Computed values

K(H₂SO₄)(HSO₄) [P2₁/c, monoclinic] was studied in DFT (r2SCAN), where its G equals 9.2 GPa, its elastic modulus equals 23.3 GPa, its Poisson ratio (ν) equals 0.26, its theoretical density equals 2.22 g/cm^3, its bulk modulus (K) equals 16.3 GPa and its universal elastic anisotropy index equals 0.18.

La₄NS₃Cl₃ [P6₃mc, hexagonal] (absolute temperature 300 K) was studied in DFT (r2SCAN), where its wavenumber below which vibrational modes carry 50% of the heat current equals 32 cm⁻¹ and its wavenumber below which vibrational modes carry 90% of the heat current equals 220 cm⁻¹.

Within r2SCAN+rVV10, C₁₂H₁₂Br₂N₈ [C2/c, monoclinic] is found to have an E_hull of 337 meV/atom, a cohesive energy per atom of 4.71 eV/atom and a theoretical density of 1.91 g/cm^3.

Within DFT (r2SCAN), amorphous Ti-N-Nb (31 at.% N and 22 at.% Nb, balance Ti) (remark: a learned potential made the glass) is found to have a density (d) of 5.853 g/cm^3, an average coordination number of 10.59, an average bond length of 2.672 Å and a formation energy of -0.918 eV/atom.

La2Co2Ga [P4/mbm] was studied in DFT (r2SCAN), where its V/N equals 21.4 A^3/atom.

Nitrogen at the oxygen position in Sn₂(SO₄)₃ [P1̄, triclinic] (most favourable growth environment for this defect, position 2i, (x, y, z) = (0.31, 0.77, 0.03)) was studied in r2SCAN+rVV10 with HSE06 band edges, where its defect formation energy of the +1 charge state for E_F at the valence band edge equals 2.84 eV, its defect formation energy of the 0 charge state for E_F at the valence band edge equals 3.46 eV and its defect formation energy of the -1 charge state for E_F at the valence band edge equals 4.79 eV.

HfMnSi [Pnma, orthorhombic] was studied in DFT (r2SCAN), where its root-mean-square displacement of Hf along one axis at 0 K equals 0.029 Å, its root-mean-square displacement of Mn along one axis at 0 K equals 0.039 Å and its root-mean-square displacement of Si along one axis at 0 K equals 0.045 Å.

orthorhombic I [Cmce] was studied in rev-vdW-DF2 (remark: doubtful), where its m_h* (harmonic average over directions) equals 0.228 mₑ.